First-principles data

r²SCAN predicts that La3 Ru1 Sr1 (space group Pm3̄m) has a colour CIELAB (L*) of 76, a colour CIELAB (a*) of -3, a colour CIELAB (b*) of -2 and a colour CIELAB (C*) of 3.